First-principles data

formula	space group	functional	result
GaAl2B2N5	Imm2	HSE06	unit cell volume 171.2 Å³; number of atoms in the cell 20
SnMo2O6	Pbcn	r2SCAN+U+rVV10	unit cell volume 417.2 Å³; number of atoms in the cell 36
K7NbP4	Pmn21	r2SCAN+rVV10	unit cell volume (24 atoms) 713.0 Å³
Li2RhO2F	P-3m1	optB88-vdW	unit cell volume 56.77 Å³; number of atoms in the cell 6
AlB7P8	P-6m2	r2SCAN+D3(BJ)	unit cell volume (16 atoms) 271.5 Å³; volume per atom 16.97 Å³
HfTaB4	P6/mmm	PBE	unit cell volume (Z = 1) 57.36 Å³
Y8P3NS3	R-3m	r2SCAN	unit cell volume (hexagonal axes) 1008 Å³; number of formula units Z 3
Cd2Zn2SSe3	Amm2	PBEsol	unit cell volume (16 atoms) 387.9 Å³; volume per atom 24.25 Å³
PbSi3Ge4	R3m	BLYP	unit cell volume (hexagonal axes, Z = 3) 630.6 Å³; volume per atom 26.27 Å³
KLuSe2	P-3m1	PET-OMAD-S (machine-learned potential)	unit cell volume (4 atoms) 109.9 Å³
eta-Ti3N2	-	HSE06	unit cell volume (hexagonal axes, Z = 3) 164.3 Å³
Ni3Ag7	C2/m	EAM (force field)	unit cell volume 312.3 Å³; number of atoms in the cell 20
LaPS	Pnma	r2SCAN	unit cell volume 560.6 Å³; number of atoms in the cell 24
MnCo3	Fm-3m	r2SCAN	unit cell volume 184.2 Å³; number of atoms in the cell 16; volume per atom 11.51 Å³
ZrHf2C3	P-3m1	SevenNet-0 (machine-learned potential)	unit cell volume (6 atoms) 76.64 Å³
La3Pd4Cu4	Immm	SevenNet-0 (machine-learned potential)	unit cell volume (22 atoms) 435.9 Å³; volume per atom 19.81 Å³